Simulation summary

NbVW in Imma, no. 74
functional: DFT (r2SCAN)
real part of the dielectric constant at a wavelength of 633 nm: 9.4
dielectric loss factor ε″ at 633 nm wavelength: 39

Zr3Ni2Si3 in Cmcm
functional: DFT (r2SCAN)
real part of the dielectric constant at a wavelength of 633 nm: 5.7
dielectric loss factor ε″ at 633 nm wavelength: 19

GaBi in Cmcm
functional: r²SCAN+rVV10
real part of the dielectric constant at a wavelength of 633 nm: -36
dielectric loss factor ε″ at 633 nm wavelength: 19

Sr6Sn2NS in Fm-3m
functional: r²SCAN+rVV10
real part of the dielectric constant at a wavelength of 633 nm: 11
dielectric loss factor ε″ at 633 nm wavelength: 3.7